Compound, Space group, Method, Remark, Result
Ag3Au2In5Se10, P1, r2SCAN+rVV10, -, unit cell volume (20 atoms) 547.0 Å³; volume per atom 27.35 Å³
Y3TaN4, Cmmm, OFR2, -, unit cell volume 208.8 Å³; number of atoms in the cell 16
C16H4Cl4N4, P-1, CHGNet 0.3.0+D3(BJ) (machine-learned potential), -, volume of the conventional unit cell (28 atoms) 335.6 Å³; volume per atom 11.99 Å³
W2Ni, I4/mcm, HSE06, -, unit cell volume 166.9 Å³; number of formula units Z 4
Pb3Sn2TiO9, Pm, LDA+U, -, unit cell volume (15 atoms) 197.5 Å³
CaAg4PSb, R3m, PET-MAD-S 1.6 (machine-learned potential), -, unit cell volume (hexagonal axes) 435.0 Å³; number of formula units Z 3; volume per atom 20.71 Å³
Zr2Zn3Al, R-3m, PBEsol, -, cell volume (hexagonal axes) 294.3 Å³; number of formula units Z 3
ordered Ba0.5Sr0.5Sc3TaOs3Sb, P4mm, r2SCAN, -, unit-cell volume (18 atoms) 388.1 Å³
Fe2O(BO3), Pmc21, r2SCAN+U, -, conventional cell volume 552.2 Å³; number of atoms in the cell 56
Lu3AgGa2, P4/mmm, PBEsol, -, volume of the unit cell (6 atoms) 124.5 Å³
Cr2GeC MAX phase, P63/mmc, r2SCAN, -, cell volume V 95.36 Å³; number of formula units Z 2
SnCdO2, P21/m, LDA, -, cell volume (Z = 2) 131.9 Å³
ZrTiZnN, Cmcm, r2SCAN, -, unit cell volume (Z = 4) 223.0 Å³
TiSnS4, Pc, PBE, doubtful: it relaxed to a cell whose proportions differ from the given one's by over 8%, volume of the conventional unit cell 256.8 Å³; number of atoms in the cell 12
PtPdNi2Ge4, Pm, SevenNet-l3i5 (machine-learned potential), -, unit cell volume (Z = 1) 121.1 Å³
Sr2PdSn6, Cmce, PBEsol, -, conventional cell volume 1989 Å³; number of atoms in the cell 72
Ir5CoNi2, I4/mmm, PBEsol, -, unit-cell volume (16 atoms) 206.3 Å³
Y4MgAg, P4/mmm, r2SCAN+SOC, -, cell volume (6 atoms) 171.2 Å³; volume per atom 28.54 Å³
GaAlN2, Pm, PBE, -, cell volume (16 atoms) 179.1 Å³
paraelectric SbSI, -, r2SCAN, -, volume of the unit cell 383.6 Å³; number of atoms in the cell 12; volume per atom 31.97 Å³
Rh4AsTe7, R3, optB86b-vdW, -, "unit-cell volume (hexagonal axes, 36 atoms) 797.4 Å³"
ordered GaTe0.5Se0.5, R3m, PET-MAD-S 1.6+D3(BJ) (machine-learned potential), -, volume of the unit cell (hexagonal axes) 327.4 Å³; number of atoms in the cell 12
CoRuTe4, P21/c, r2SCAN, -, unit cell volume (12 atoms) 265.0 Å³; volume per atom 22.08 Å³
Cs2CO3, P21/c, HSEsol, -, unit-cell volume (24 atoms) 492.2 Å³; volume per atom 20.51 Å³